Simulation summary

rhombohedral CuRuCaSrO₆ (R3) was studied in r²SCAN (remark: doubtful), where its cell volume (hexagonal axes) equals 348.9 Å³, its number of formula units Z equals 3 and its volume per atom equals 11.63 Å³.
Hf5CuSn3 (P63/mcm) was studied in SevenNet-l3i5 (machine-learned potential), where its cell volume equals 372.2 Å³ and its number of atoms in the cell equals 18.
Within HSE, tetragonal GaAlPd₂ (P4/mmm) is found to have a cell volume of 57.47 Å³ and a number of formula units Z of 1.
orthorhombic BiYLa₂Te₂ (Imm2) was studied in HSE, where its cell volume (12 atoms) equals 395.7 Å³ and its volume per atom equals 32.98 Å³.
trigonal TiCaTeO₆ (P312) was studied in HSE, where its cell volume equals 115.5 Å³, its number of atoms in the cell equals 9 and its volume per atom equals 12.83 Å³.
Within HSEsol, tetragonal HgLiRbCl₄ (I4̄) is found to have a cell volume (Z = 2) of 419.6 Å³ and a volume per atom of 29.97 Å³.
Within revTPSS, Be2C (Fm-3m) is found to have a cell volume (Z = 4) of 81.00 Å³.
trigonal YCa₂Te₃ (P3̄m1) was studied in HSE, where its cell volume (Z = 1) equals 185.3 Å³.